[GGA-PBE] LuO₆Sc₂Y (space group I-42m, #121): volume of the conventional unit cell = 249.2 Å³, number of atoms in the cell = 20, volume per atom = 12.46 Å³
[r²SCAN+rVV10] Pd2TeI2 (space group Cccm): volume of the conventional unit cell (Z = 4) = 615.2 Å³, volume per atom = 30.76 Å³
[r²SCAN] PtSc₂ (space group I4/mcm, #140): volume of the conventional unit cell (Z = 4) = 248.0 Å³
[EAM (force field)] CoCu₁₀Ni₃ (space group C2, #5): volume of the conventional unit cell (28 atoms) = 324.4 Å³, volume per atom = 11.58 Å³
[r²SCAN+rVV10] Au₂IrLa₅ (space group Pbam, #55): volume of the conventional unit cell = 471.4 Å³, number of formula units Z = 2
[r²SCAN+rVV10] C₁₁H₁₅N₃O₃ (space group P-1, #2): volume of the conventional unit cell (Z = 2) = 561.9 Å³
[r²SCAN] Sc4O3N (space group Pm-3m): volume of the conventional unit cell = 88.32 Å³, number of formula units Z = 1
[r²SCAN] NNi₄ (space group Pm-3m, #221): volume of the conventional unit cell (Z = 1) = 50.60 Å³